Calculated properties

## rhombohedral Na4BiSb3Te8 [R-3m, No. 166], 121Sb Mössbauer spectroscopy
r2SCAN+rVV10 results
chemical isomer shift of antimony with respect to InSb: -7.22 mm/s
e²qQ for Sb: -0.62 mm/s
electric field gradient Vzz at Sb: 1.42 ×10²¹ V/m²
Sb-site field-gradient asymmetry parameter: 0.26

## BiMg2SbO6 [R3], 121Sb Mössbauer spectrum
r2SCAN results
chemical isomer shift of antimony with respect to InSb: 7.65 mm/s
e²qQ for Sb: -0.73 mm/s
electric field gradient Vzz at Sb: 1.66 ×10²¹ V/m²
Sb-site field-gradient asymmetry parameter: 0.00

## cubic americium antimonide [Fm-3m, No. 225], 121Sb Mössbauer spectroscopy
r2SCAN+rVV10 results
chemical isomer shift of antimony with respect to InSb: 0.65 mm/s
e²qQ for Sb: 1.37 mm/s
electric field gradient Vzz at Sb: -3.12 ×10²¹ V/m²
Sb-site field-gradient asymmetry parameter: 0.00

## triclinic antimony triazide [P-1, No. 2], 121Sb Mössbauer spectroscopy
r2SCAN+rVV10 results
chemical isomer shift of antimony with respect to InSb: -6.82 mm/s
e²qQ for Sb: 12.99 mm/s
electric field gradient Vzz at Sb: -29.6 ×10²¹ V/m²
Sb-site field-gradient asymmetry parameter: 0.13

## hexagonal CsSb4O6Br [P6/mmm, No. 191], 121Sb Mössbauer spectroscopy
r2SCAN+rVV10 results
chemical isomer shift of antimony with respect to InSb: -2.17 mm/s
e²qQ for Sb: 13.76 mm/s
electric field gradient Vzz at Sb: -31.4 ×10²¹ V/m²
Sb-site field-gradient asymmetry parameter: 0.00

## cubic V6SiSb [Pm-3, No. 200], 121Sb Mössbauer spectroscopy
r2SCAN results
chemical isomer shift of antimony with respect to InSb: 3.43 mm/s
e²qQ for Sb: 0.00 mm/s

## hexagonal Ti6AlSb2 [P-62m, No. 189], 121Sb Mössbauer spectroscopy
r2SCAN results
chemical isomer shift of antimony with respect to InSb: 2.17 mm/s
e²qQ for Sb: -2.20 mm/s
electric field gradient Vzz at Sb: 5.02 ×10²¹ V/m²
Sb-site field-gradient asymmetry parameter: 0.00

## trigonal BaMg2Sb2 [P-3m1, No. 164], 121Sb Mössbauer spectroscopy
r2SCAN+rVV10 results
chemical isomer shift of antimony with respect to InSb: 1.44 mm/s
e²qQ for Sb: 0.39 mm/s
electric field gradient Vzz at Sb: -0.89 ×10²¹ V/m²
Sb-site field-gradient asymmetry parameter: 0.00

## rhombohedral Mg2Am3Sb3O14 [R-3m, No. 166], 121Sb Mössbauer spectroscopy
r2SCAN results
chemical isomer shift of antimony with respect to InSb: 8.00 mm/s
e²qQ for Sb: 6.56 mm/s
electric field gradient Vzz at Sb: -15.0 ×10²¹ V/m²
Sb-site field-gradient asymmetry parameter: 0.21

## tetragonal Mg3Sb [I4/mmm, No. 139], 121Sb Mössbauer spectroscopy
r2SCAN results
chemical isomer shift of antimony with respect to InSb: -0.14 mm/s
e²qQ for Sb: -1.28 mm/s
electric field gradient Vzz at Sb: 2.93 ×10²¹ V/m²
Sb-site field-gradient asymmetry parameter: 0.00

## tetragonal Ba4SbSe2 [I41/amd, No. 141], 121Sb Mössbauer spectroscopy
r2SCAN+rVV10 results
chemical isomer shift of antimony with respect to InSb: 1.13 mm/s
e²qQ for Sb: -0.95 mm/s
electric field gradient Vzz at Sb: 2.18 ×10²¹ V/m²
Sb-site field-gradient asymmetry parameter: 0.00

## monoclinic Ni3Sb2Se2 [C2/m, No. 12], 121Sb Mössbauer spectroscopy
r2SCAN results
chemical isomer shift of antimony with respect to InSb: -0.96 mm/s
e²qQ for Sb: -5.70 mm/s
electric field gradient Vzz at Sb: 13.0 ×10²¹ V/m²
Sb-site field-gradient asymmetry parameter: 0.56